Sr$_{2}$LaAlO$_{5}$ in No. 14; DFT-HSE06; conventional cell volume (Z = 4): 529.6 Å³
LaRhZn in No. 62; DFT-r2SCAN; conventional cell volume (12 atoms): 246.1 Å³
Hf$_{4}$Se$_{5}$S in No. 12; DFT-r2SCAN; conventional cell volume: 443.2 Å³; number of formula units Z: 2; volume per atom: 22.16 Å³
CdZnSi$_{2}$As$_{4}$ in No. 82; PET-OMat-S (machine-learned potential); conventional cell volume (16 atoms): 376.3 Å³; volume per atom: 23.52 Å³
RbC$_{2}$N$_{2}$Br in No. 12; DFT-PBEsol; conventional cell volume: 341.6 Å³; number of formula units Z: 2
stannite Cu$_{2}$CdSnSe$_{4}$ in No. 121; DFT-r2SCAN; conventional cell volume: 392.8 Å³; number of atoms in the cell: 16
V$_{2}$RhSi$_{2}$ in No. 127; r2SCAN+D3(BJ)-ATM; conventional cell volume: 130.0 Å³; number of formula units Z: 2
Be5Co in F-43m; DFT-PBEsol; conventional cell volume: 189.7 Å³; number of atoms in the cell: 24; volume per atom: 7.904 Å³
ceria (CeO$_{2}$) in No. 225; DFT-r2SCAN; conventional cell volume: 160.5 Å³; number of atoms in the cell: 12
YbCo$_{2}$ in No. 141; DFT-r2SCAN; conventional cell volume: 179.5 Å³; number of formula units Z: 4; volume per atom: 14.96 Å³
W6Co3NiAl6 in P-6; EAM (force field); conventional cell volume: 255.6 Å³; number of formula units Z: 1
PbSe in No. 63; rev-vdW-DF2; conventional cell volume: 229.6 Å³; number of atoms in the cell: 8
RuRh in No. 166; PET-OMat-S (machine-learned potential); conventional cell volume (hexagonal axes): 83.44 Å³; number of formula units Z: 3
RhAsS in No. 198; MS-B86bl; conventional cell volume: 195.1 Å³; number of formula units Z: 4
β-Mn$_{2}$V$_{2}$O$_{7}$; GAM; conventional cell volume (22 atoms): 298.2 Å³
Sr$_{4}$Al$_{5}$La in No. 123; r2SCAN+rVV10; conventional cell volume (10 atoms): 298.5 Å³
MoRh in No. 65; PET-MAD-S 1.6 (machine-learned potential); conventional cell volume (8 atoms): 117.3 Å³; volume per atom: 14.66 Å³
HfNb$_{2}$TaC$_{4}$ in No. 10; HSEsol; conventional cell volume (Z = 1): 89.32 Å³; volume per atom: 11.17 Å³
FeInO4 in I41md; DFT-r2SCAN; conventional cell volume (24 atoms): 263.6 Å³
CsYZnTe$_{3}$ in No. 63; DFT-r2SCAN; conventional cell volume (Z = 4): 886.1 Å³
YRhGe$_{2}$ in No. 71; DFT-r2SCAN; conventional cell volume: 601.9 Å³; number of atoms in the cell: 32
Pm$_{2}$TeS$_{2}$ in No. 164; r2SCAN+rVV10; conventional cell volume (Z = 1): 140.8 Å³; volume per atom: 28.16 Å³
Ni$_{2}$Si in No. 225; DFT-r2SCAN; conventional cell volume: 145.8 Å³; number of atoms in the cell: 12
Ca$_{3}$Al$_{2}$Si$_{3}$O$_{12}$ in No. 230; LAK; conventional cell volume: 1677 Å³; number of formula units Z: 8
TaNO in No. 12; DFT-PBEsol; conventional cell volume (Z = 8): 321.5 Å³
siliceous ferrierite (SiO$_{2}$) in No. 71; DFT-r2SCAN; conventional cell volume (108 atoms): 2028 Å³; volume per atom: 18.78 Å³
KScO$_{2}$ in No. 166; DFT-PBEsol; conventional cell volume (hexagonal axes): 162.0 Å³; number of formula units Z: 3
MgScGaO$_{4}$ in No. 160; MACE-MPA-0 (machine-learned potential); conventional cell volume (hexagonal axes): 243.7 Å³; number of formula units Z: 3
Cd$_{4}$MgHgSe$_{5}$Te in No. 8; DFT-r2SCAN; conventional cell volume (Z = 2): 710.9 Å³
NbFe$_{4}$Al$_{8}$ in No. 139; DFT-r2SCAN; conventional cell volume (26 atoms): 358.3 Å³
Rb$_{2}$VSe$_{2}$S in No. 12; r2SCAN+rVV10; conventional cell volume: 762.0 Å³; number of formula units Z: 4
Rb$_{4}$SSe in No. 166; PET-MAD-S 1.6 (machine-learned potential); conventional cell volume (hexagonal axes): 738.0 Å³; number of atoms in the cell: 18